First-principles data

[MACE-MPA-0 (machine-learned potential)] orthorhombic WB: conventional cell volume = 83.53 Å³, number of formula units Z = 4, volume per atom = 10.44 Å³
[PBEsol] Pb₂Cs₂STe₂ [C2/m, #12]: volume of the unit cell = 595.7 Å³, number of formula units Z = 2, volume per atom = 42.55 Å³
[PBEsol] scheelite-type MoCaO₄: unit cell volume (Z = 4) = 306.2 Å³, volume per atom = 12.76 Å³
[PBE] NiLuC₂ [Amm2, #38]: unit-cell volume (Z = 2) = 93.04 Å³, volume per atom = 11.63 Å³
[PBEsol] RhMg₂Ca [Pnma, #62]: unit cell volume (Z = 4) = 342.3 Å³
[optPBE-vdW] NiAu2Zn3 [P4/mmm]: conventional cell volume (6 atoms) = 90.46 Å³, volume per atom = 15.08 Å³
[PET-OMat-S (machine-learned potential)] TiP-type ZrAs: unit cell volume (8 atoms) = 165.0 Å³
[r²SCAN] Ag₂Mg₄Ba [R-3m, #166]: volume of the unit cell (hexagonal axes, Z = 3) = 548.7 Å³, volume per atom = 26.13 Å³
[r2SCAN+rVV10] YBiSnO6 [P-1]: conventional cell volume (Z = 8) = 913.0 Å³
[MACE-MPA-0 (machine-learned potential)] RhZr [Cmmm, #65]: unit-cell volume (Z = 4) = 144.2 Å³
[PET-OMat-S (machine-learned potential)] InB3As2Sb2 [C2]: cell volume V = 312.1 Å³, number of formula units Z = 2
[LDA] YTiZr [P3m1]: cell volume = 65.11 Å³, number of atoms in the cell = 3
[r²SCAN] Pt₂Pd₄Mg₂B [I4/mmm, #139]: volume of the unit cell (Z = 2) = 262.3 Å³, volume per atom = 14.57 Å³
[MACE-MPA-0 (machine-learned potential)] PtNiCo₄Ru₂ [P2/m, #10]: volume of the conventional unit cell = 100.1 Å³, number of atoms in the cell = 8
[HSE12s+SOC] Zn₆AuCu₂Ta₃ [Cmmm, #65]: unit cell volume = 363.0 Å³, number of formula units Z = 2
[LDA] V₂NbC₂ [R-3m, #166]: unit cell volume (hexagonal axes, 15 atoms) = 162.1 Å³, volume per atom = 10.80 Å³
[PBEsol] W₇V [P4/mmm, #123]: conventional cell volume = 122.8 Å³, number of formula units Z = 1
[r2SCAN+U] CrRbCs₂O₄ [P2₁, #4]: cell volume V = 357.8 Å³, number of atoms in the cell = 16, volume per atom = 22.36 Å³
[r²SCAN] Ta₂PbTlO₅F₃ [P2₁/c, #14]: unit cell volume (48 atoms) = 731.0 Å³
[r²SCAN] Cd₂Ca₅ [Ibam, #72]: unit cell volume (28 atoms) = 943.0 Å³
[PBEsol] SnCoMnTi [F-43m, #216]: volume of the unit cell (16 atoms) = 215.0 Å³
[r²SCAN] AlGaAsSb [Pmm2, #25]: unit cell volume = 103.7 Å³, number of atoms in the cell = 4, volume per atom = 25.92 Å³
[r²SCAN] SnTaTi₂ [Cmcm, #63]: volume of the unit cell = 286.2 Å³, number of atoms in the cell = 16
[SevenNet-0 (machine-learned potential)] RhCaO₃ [Cmcm, #63]: volume of the unit cell = 230.2 Å³, number of atoms in the cell = 20, volume per atom = 11.51 Å³